DFT results

When orthorhombic SrFe₂ZrO₆ (space group #44) is calculated with rigid-ion Morse (force field), the conventional cell volume (20 atoms) is 230.5 Å³.

We ran HSE06 on CaCl2-type CaBr₂ (space group #58) and found that its conventional cell volume is 200.6 Å³, its number of atoms in the cell is 6 and its volume per atom is 33.43 Å³.

We ran PBEsol on orthorhombic TiIrCoNi (space group #47) and found that its conventional cell volume is 48.84 Å³ and its number of atoms in the cell is 4.

We ran r2SCAN on ScGeNbO6 (space group P-1) and found that its conventional cell volume (18 atoms) is 193.5 Å³ and its volume per atom is 10.75 Å³.

When orthorhombic Th₂S₃ (space group #62) is calculated with PBEsol, the conventional cell volume is 448.8 Å³ and the number of formula units Z is 4.

We ran optB88-vdW on C15 ZrMo₂ and found that its conventional cell volume (Z = 8) is 438.7 Å³.

When bcc Na is calculated with LDA, the conventional cell volume is 66.70 Å³ and the number of atoms in the cell is 2.

We ran r2SCAN on cubic Tl₃NbS₄ (space group #217) and found that its conventional cell volume (Z = 2) is 462.1 Å³.

We ran LDA on hexagonal RuNi₃SiGe (space group #187) and found that its conventional cell volume (6 atoms) is 69.19 Å³.

We ran r2SCAN on rhombohedral Li₂ScPd₂As₂ (space group #166) and found that its conventional cell volume (hexagonal axes) is 337.9 Å³ and its number of atoms in the cell is 21.

When triclinic SnTiS₂Se₂ (space group #2) is calculated with rev-vdW-DF2, the conventional cell volume is 135.3 Å³ and the number of atoms in the cell is 6.

When InGa3P2As2 (space group Cm) is calculated with PBEsol, the conventional cell volume is 361.9 Å³ and the number of atoms in the cell is 16.

When tetragonal Au₄VO₄ (space group #121) is calculated with PBEsol, the conventional cell volume (Z = 2) is 267.6 Å³.

We ran PBEsol on orthorhombic CoNiGe₂ (space group #26) and found that its conventional cell volume (8 atoms) is 103.3 Å³.

When tetragonal SrPbNb₂O₆ (space group #123) is calculated with vdW-DF-cx, the conventional cell volume is 132.5 Å³ and the number of formula units Z is 1.

When tetragonal BaMn₂Sb₂ (space group #139) is calculated with BEEF-vdW, the conventional cell volume is 283.4 Å³ and the number of atoms in the cell is 10.

When rock-salt BaS (space group #225) is calculated with PW91, the conventional cell volume is 264.6 Å³, the number of atoms in the cell is 8 and the volume per atom is 33.07 Å³.

When tetragonal CsC₂ (space group #139) is calculated with PET-MAD-S 1.6 (machine-learned potential), the conventional cell volume is 179.1 Å³, the number of atoms in the cell is 6 and the volume per atom is 29.85 Å³.

When SbF5 (space group C2/c) is calculated with r2SCAN+rVV10, the conventional cell volume is 320.9 Å³ and the number of atoms in the cell is 24.

When rhombohedral Zn₂HfSnO₆ (space group #146) is calculated with PBEsol, the conventional cell volume (hexagonal axes) is 341.4 Å³ and the number of formula units Z is 3.

We ran PBE on orthorhombic BaSrZrRuO₆ (space group #47) and found that its conventional cell volume (10 atoms) is 137.6 Å³.

When trigonal LiHgNpCl₆ (space group #149) is calculated with r2SCAN+rVV10, the conventional cell volume is 226.2 Å³ and the number of formula units Z is 1.

When 3R delafossite CuYO₂ is calculated with r2SCAN, the conventional cell volume (hexagonal axes, 12 atoms) is 184.1 Å³.

We ran r2SCAN+rVV10 on orthorhombic Sn₂GeS₃ (space group #62) and found that its conventional cell volume is 562.6 Å³ and its number of atoms in the cell is 24.

We ran rev-vdW-DF2 on cubic BAs (space group #216) and found that its conventional cell volume (Z = 4) is 111.3 Å³.

We ran PBEsol on hexagonal ScCo₆In₄Ga₂ (space group #191) and found that its conventional cell volume is 189.4 Å³ and its number of formula units Z is 1.

When monoclinic Pd₇Ga₃ (space group #12) is calculated with r2SCAN, the conventional cell volume (20 atoms) is 292.8 Å³.

We ran PBEsol on tetragonal AlInP₂ (space group #123) and found that its conventional cell volume is 73.30 Å³ and its number of formula units Z is 1.

When triclinic C₁₈H₁₀Cl₂N₂O₂ (space group #2) is calculated with r2SCAN+rVV10, the conventional cell volume (Z = 1) is 345.1 Å³.

When tetragonal CoF₂ (space group #136) is calculated with HSE06, the conventional cell volume (Z = 2) is 70.86 Å³.

When tetragonal CuHg₂BS₄ (space group #82) is calculated with r2SCAN, the conventional cell volume (Z = 2) is 307.5 Å³ and the volume per atom is 19.22 Å³.

We ran PET-OMAD-S (machine-learned potential) on B2 ZrRu (space group #221) and found that its conventional cell volume (Z = 1) is 33.68 Å³.